Calculated properties

| compound | space group | method | result |
|---|---|---|---|
| Sc3RuPd2 | P4/mmm | DFT (r2SCAN) | magnitude of CQ(Pd) 47.8 MHz; maximum palladium nuclear quadrupole resonance (NQR) frequency 14.3 MHz |
| CuCrAsO6 | P42nm | r²SCAN+U | magnitude of CQ(Cr) 30.8 MHz; maximum chromium nuclear quadrupole resonance (NQR) frequency 15.4 MHz; main component Vzz of the EFG tensor at As 1.21 ×10²¹ V/m²; EFG asymmetry parameter η at the As site 0.95; magnitude of CQ(As) 9.08 MHz; maximum arsenic nuclear quadrupole resonance (NQR) frequency 5.18 MHz |
| wurtzstannite Cu2ZnGeS4 | - | DFT (r2SCAN) | magnitude of CQ(Zn) 3.28 MHz; maximum zinc nuclear quadrupole resonance (NQR) frequency 0.951 MHz; main component Vzz of the EFG tensor at Ge 0.82 ×10²¹ V/m²; EFG asymmetry parameter η at the Ge site 0.06; magnitude of CQ(Ge) 3.88 MHz; maximum germanium nuclear quadrupole resonance (NQR) frequency 0.647 MHz |
| Cs2ThIBr5 | I4mm | r²SCAN+rVV10 | magnitude of CQ(Th) 520 MHz; maximum thorium nuclear quadrupole resonance (NQR) frequency 156 MHz; main component Vzz of the EFG tensor at I 5.52 ×10²¹ V/m²; EFG asymmetry parameter η at the I site 0.00; magnitude of CQ(I) 91.9 MHz; maximum iodine nuclear quadrupole resonance (NQR) frequency 27.6 MHz |
| TaCrP | P-62m | DFT (r2SCAN) | magnitude of CQ(Cr) 3.65 MHz; maximum chromium nuclear quadrupole resonance (NQR) frequency 1.85 MHz |
| Li2SrGeO4 | P3121 | DFT (r2SCAN) | magnitude of CQ(Sr) 45.9 MHz; maximum strontium nuclear quadrupole resonance (NQR) frequency 7.05 MHz; main component Vzz of the EFG tensor at Ge 3.09 ×10²¹ V/m²; EFG asymmetry parameter η at the Ge site 0.50; magnitude of CQ(Ge) 14.6 MHz; maximum germanium nuclear quadrupole resonance (NQR) frequency 2.39 MHz |
| ZrNbCo | Fddd | DFT (r2SCAN) | magnitude of CQ(Nb) 22.2 MHz; maximum niobium nuclear quadrupole resonance (NQR) frequency 3.53 MHz; main component Vzz of the EFG tensor at Co -1.54 ×10²¹ V/m²; EFG asymmetry parameter η at the Co site 0.05; magnitude of CQ(Co) 15.6 MHz; maximum cobalt nuclear quadrupole resonance (NQR) frequency 3.35 MHz |
| K3Cu2NiBr9 | C2/m | r²SCAN+U+rVV10 | magnitude of CQ(Ni) 31.6 MHz; maximum nickel nuclear quadrupole resonance (NQR) frequency 15.8 MHz |
| AcFeN2 | P3121 | DFT (r2SCAN) | magnitude of CQ(N) 0.786 MHz; maximum nitrogen nuclear quadrupole resonance (NQR) frequency 0.673 MHz |
| Hf4NiGa | I422 | DFT (r2SCAN) | magnitude of CQ(Ni) 2.17 MHz; maximum nickel nuclear quadrupole resonance (NQR) frequency 1.08 MHz; main component Vzz of the EFG tensor at Ga 7.11 ×10²¹ V/m²; EFG asymmetry parameter η at the Ga site 0.00; magnitude of CQ(Ga) 29.4 MHz; maximum gallium nuclear quadrupole resonance (NQR) frequency 14.7 MHz |
| Sc4Cu3Al | P4/mmm | DFT (r2SCAN) | magnitude of CQ(Al) 2.26 MHz; maximum aluminum nuclear quadrupole resonance (NQR) frequency 0.677 MHz |
| Ti2MnB2 | P4/mbm | DFT (r2SCAN) | magnitude of CQ(Mn) 32.9 MHz; maximum manganese nuclear quadrupole resonance (NQR) frequency 9.87 MHz; main component Vzz of the EFG tensor at B 0.30 ×10²¹ V/m²; EFG asymmetry parameter η at the B site 0.73; magnitude of CQ(B) 0.293 MHz; maximum boron nuclear quadrupole resonance (NQR) frequency 0.159 MHz |